{"formula": "H₃La₃O₈V(12-1) surface", "sg": "P2₁/m, no. 11", "case": "outermost layer H (out of VOH), subsurface O, H, O₂H, O, VO (out of VOH) and La, from the bulk band edges", "xc": "HSE", "CBM depth below vacuum [eV]": 1.25}
{"formula": "BaBiLaO₆Sr(010) surface", "sg": "P-1, no. 2", "case": "outermost layer O, subsurface O and O, from the bulk band edges", "xc": "HSE", "CBM depth below vacuum [eV]": 3.00}
{"formula": "CdMgS₂(11-20) surface", "sg": "R3m, no. 160", "case": "d_slab = 4.1 Å", "xc": "HSE", "CBM depth below vacuum [eV]": 3.22}
{"formula": "AgCl₆Cs₂Sb double perovskite(111) surface", "sg": "Fm-3m, no. 225", "case": "outermost layer half a plane of Ag, subsurface CsCl₃, from the bulk band edges", "xc": "HSE", "CBM depth below vacuum [eV]": 3.25}
{"formula": "SrPO3F", "sg": "P21/c", "case": "(001) surface, 10.3 Å film", "xc": "vdW-DF3-opt1", "CBM depth below vacuum [eV]": 2.15}
{"formula": "huntite-type B₄O₁₂Sc₃Y(11-23) surface", "case": "outermost layer O, subsurface half a plane of B, Y, O (out of 3 O), O, O, half a plane of Sc, B, O, 2 O, half a plane of O and Sc, from the bulk band edges", "xc": "r²SCAN", "CBM depth below vacuum [eV]": 2.01}
{"formula": "Ag₂Al₂S₃Te(110) surface", "sg": "C2, no. 5", "case": "outermost layer Ag, subsurface S, from the bulk band edges", "xc": "r²SCAN", "CBM depth below vacuum [eV]": 3.96}
{"formula": "BeMgTe₂(110) surface", "sg": "I-42d, no. 122", "case": "outermost layer Te, subsurface MgBe, from the bulk band edges", "xc": "r²SCAN+rVV10", "CBM depth below vacuum [eV]": 3.23}
{"formula": "CdHg₂Se₅Zn₂(100) surface", "sg": "I-4m2, no. 119", "case": "d_slab = 6.3 Å", "xc": "HSE", "CBM depth below vacuum [eV]": 4.04}
{"formula": "Mg3CdTe4", "sg": "P-43m", "case": "(100) surface, ending in half a plane of Mg over 2 Te, from the bulk band edges", "xc": "HSE", "CBM depth below vacuum [eV]": 4.45}
{"formula": "AgHg2InS4", "sg": "I-42m", "case": "(101) surface, ending in half a plane of Ag over S, from the bulk band edges", "xc": "HSE", "CBM depth below vacuum [eV]": 5.40}
{"formula": "In₅N₂P₃(010) surface", "sg": "Cm, no. 8", "case": "d_slab = 3.9 Å", "xc": "HSE", "CBM depth below vacuum [eV]": 3.51}